Calculated properties

| Formula | Symmetry | System | Theory | Remark | Result |
|---|---|---|---|---|---|
| Ra2B5O9I | #34 | O-site vacancy (V_O), Wyckoff position 4c at (0.23, 0.3, 0.05) | DD-RSH-CAM | further charges may be stable | transition level above valence band (+2/0) 4.41 eV; transition level below conduction band (+2/0) 2.43 eV |
| MgCd2Se2S | Cmc21 | Pm on Cd's site | HSE06 hybrid DFT | 4f levels left out | transition level above valence band (+1/0) 2.43 eV; transition level below conduction band (+1/0) 0.04 eV |
| amorphous Sr20Ti20O60 | - | C interstitial (C_i), averaged over sites | r2SCAN meta-GGA | the same calculation in HSE06 failed its lab check; a learned potential made the glass | transition level above valence band (+4/+3) 2.57 eV; transition level above valence band (+3/+2) 1.29 eV; transition level above valence band (+2/+1) 2.93 eV; transition level above valence band (+1/0) 2.56 eV; transition level above valence band (0/-1) 2.93 eV; transition level above valence band (-1/-2) 3.11 eV |
| Ga2TeS2 | #109 | Te-site vacancy (V_Te) | DD-RSH-CAM | further charges may be stable | transition level above valence band (+2/0) 0.58 eV; transition level below conduction band (+2/0) 2.91 eV; transition level above valence band (0/-1) 2.15 eV; transition level below conduction band (0/-1) 1.33 eV; transition level above valence band (-1/-2) 2.44 eV; transition level below conduction band (-1/-2) 1.04 eV |
| CuNbS3 | Pnma | Mg on Cu's site | r2SCAN with HSE06 band edges | - | transition level above valence band (+1/0) 0.96 eV; transition level below conduction band (+1/0) 0.06 eV |
| AlCuGeS4 | #82 | Al antisite on the Ge site (Al_Ge) | HSE06 hybrid DFT | further charges may be stable | transition level above valence band (0/-1) 0.49 eV; transition level below conduction band (0/-1) 2.48 eV |
| SrCu2O4 | I41/a | Cu on Sr's site | r2SCAN with HSE06 band edges | further charges may be stable | transition level above valence band (0/-1) 1.83 eV |
| BaMg(CO3)2 | R-3 | Ba vacancy | HSE06 hybrid DFT | further charges may be stable | transition level above valence band (-1/-2) 0.83 eV; transition level below conduction band (-1/-2) 5.43 eV |
| Pd3Ta2Se8 | #55 | Mo replacing Ta (Mo_Ta) | r2SCAN with HSE06 band edges | further charges may be stable | transition level above valence band (+1/0) 0.80 eV; transition level below conduction band (+1/0) 0.43 eV |
| KPt2S3 | R-3m | interstitial H | DD-RSH-CAM | - | transition level above valence band (+1/0) 0.71 eV; transition level below conduction band (+1/0) 1.80 eV; transition level above valence band (0/-1) 1.82 eV; transition level below conduction band (0/-1) 0.68 eV |
| β-beryllium monoxide | - | Co replacing Be (Co_Be) | r2SCAN with HSE06 band edges | - | transition level above valence band (+2/+1) 0.39 eV; transition level below conduction band (+2/+1) 8.74 eV; transition level above valence band (+1/0) 2.38 eV; transition level below conduction band (+1/0) 6.75 eV; transition level above valence band (0/-1) 6.25 eV; transition level below conduction band (0/-1) 2.89 eV |
| TlCdN3O6 | #146 | interstitial Tl (Tl_i) | r2SCAN with HSE06 band edges | - | transition level above valence band (+1/0) 2.51 eV; transition level below conduction band (+1/0) 1.35 eV |